DFT results

Calculations on ordered Sc$_{0.25}$Ga$_{0.25}$Al$_{0.5}$N [Pm, no. 6] with PET-OMat-S+D3(BJ) (machine-learned potential) yield a unit cell volume of 92.66 Å³ and a number of atoms in the cell of 8.
Calculations on cadmium(II) fluoride [P3m1, no. 156] with r2SCAN+D3(BJ)-ATM yield a unit cell volume of 121.3 Å³ and a number of formula units Z of 3.
With PET-MAD-S 1.6 (machine-learned potential), we obtain for Na2HfBrI5 [I4mm] a unit cell volume of 788.9 Å³ and a number of formula units Z of 2.
Calculations on intermetallic YZnAl [P6$_{3}$/mmc, no. 194] with r2SCAN yield a unit cell volume (Z = 4) of 247.1 Å³.
Calculations on Rb4AuCl3 [Pm-3m] with HSE06 yield a unit cell volume of 311.5 Å³ and a number of atoms in the cell of 8.
With r2SCAN, we obtain for ZrIrSi (zirconium iridium silicide) [P$\bar{6}$2m, no. 189] a unit cell volume (9 atoms) of 143.6 Å³.
With r2SCAN, we obtain for intermetallic Ti$_{2}$MoAl [P4/mmm, no. 123] a unit cell volume of 64.20 Å³ and a number of atoms in the cell of 4.
Calculations on Ga$_{5}$As$_{3}$Se$_{3}$ [Cm, no. 8] with r2SCAN yield a unit cell volume of 524.5 Å³, a number of atoms in the cell of 22 and a volume per atom of 23.84 Å³.
With r2SCAN, we obtain for Sr2Sb [P4/nmm] a unit cell volume (6 atoms) of 224.3 Å³.
Calculations on tetragonal TmAgTe2 [P-42_1m] with MACE-MPA-0 (machine-learned potential) yield a unit cell volume of 232.5 Å³ and a number of atoms in the cell of 8.
With PBEsol, we obtain for Ge3Se2Te [Immm] a unit cell volume of 275.1 Å³, a number of atoms in the cell of 12 and a volume per atom of 22.92 Å³.
Calculations on MgGeIn2Sb2O8 [Cm] with SevenNet-0 (machine-learned potential) (remark: doubtful: it relaxed to a cell whose proportions differ from the given one's by over 8%) yield a unit cell volume of 459.2 Å³, a number of formula units Z of 2 and a volume per atom of 16.40 Å³.
Calculations on ordered HfVSi$_{0.5}$Ge$_{0.5}$ [Cmcm, no. 63] with PBEsol (remark: doubtful: it relaxed to a cell whose proportions differ from the given one's by over 8%) yield a unit cell volume of 379.7 Å³ and a number of atoms in the cell of 24.
With r2SCAN, we obtain for NbNiSi [Imm2] a unit cell volume of 161.3 Å³ and a number of atoms in the cell of 12.
With r2SCAN, we obtain for intermetallic LaCu$_{3}$Al$_{2}$ [Cmmm, no. 65] a unit cell volume (12 atoms) of 202.2 Å³.
With r2SCAN, we obtain for intermetallic BaAu$_{2}$Al$_{4}$ [Pnma, no. 62] a unit cell volume of 585.5 Å³ and a number of formula units Z of 4.
Calculations on MoCr$_{4}$CAs$_{4}$ [P3m1, no. 156] with PBEsol yield a unit cell volume (10 atoms) of 128.5 Å³ and a volume per atom of 12.85 Å³.
With PBEsol, we obtain for Th$_{3}$InC (thorium indium carbide) [Pm$\bar{3}$m, no. 221] a unit cell volume of 127.0 Å³ and a number of atoms in the cell of 5.
Calculations on MgCs$_{2}$Br$_{2}$Cl$_{2}$ [I4/mmm, no. 139] with MACE-MPA-0+D3(BJ) (machine-learned potential) yield a unit cell volume (14 atoms) of 466.7 Å³.
Calculations on ordered In$_{0.25}$Ga$_{0.5}$Al$_{0.25}$Sb [Pmn2$_{1}$, no. 31] with r2SCAN+rVV10 yield a unit cell volume of 481.4 Å³ and a number of atoms in the cell of 16.
Calculations on Rb$_{2}$Sn$_{2}$SbBi [P3m1, no. 156] with r2SCAN yield a unit cell volume (6 atoms) of 241.2 Å³.
Calculations on sphalerite zinc(II) selenide with PBE+U yield a unit cell volume (Z = 4) of 189.5 Å³.
With r2SCAN, we obtain for intermetallic PrPtAl [P$\bar{6}$2m, no. 189] a unit cell volume of 192.1 Å³, a number of atoms in the cell of 9 and a volume per atom of 21.34 Å³.
With PBEsol, we obtain for CsY3Te4 [R-3m] a unit cell volume (hexagonal axes) of 782.2 Å³ and a number of atoms in the cell of 24.
With r2SCAN, we obtain for intermetallic CoBe$_{2}$ [I4/mmm, no. 139] a unit cell volume (Z = 2) of 49.80 Å³.
Calculations on AlGe$_{3}$N$_{5}$ [P2$_{1}$, no. 4] with r2SCAN yield a unit cell volume of 217.4 Å³ and a number of atoms in the cell of 18.
Calculations on LaRhSi$_{2}$ (lanthanum rhodium silicide) [Cmcm, no. 63] with PET-OMat-S (machine-learned potential) yield a unit cell volume of 310.9 Å³, a number of formula units Z of 4 and a volume per atom of 19.43 Å³.
Calculations on L10 PdCu [P4/mmm, no. 123] with PET-OMAD-S (machine-learned potential) yield a unit cell volume (Z = 1) of 25.97 Å³ and a volume per atom of 12.99 Å³.
With LDA, we obtain for Zr3S2Se3Te [P3m1] a unit cell volume (Z = 1) of 211.6 Å³.
With rev-vdW-DF2, we obtain for hexagonal molybdenum(IV) telluride a unit cell volume of 153.2 Å³ and a number of formula units Z of 2.
With r2SCAN, we obtain for Ag$_{3}$TeS [P$\bar{1}$, no. 2] a unit cell volume of 229.8 Å³ and a number of formula units Z of 2.
Calculations on SiSn [Cm, no. 8] with r2SCAN yield a unit cell volume of 540.2 Å³ and a number of formula units Z of 10.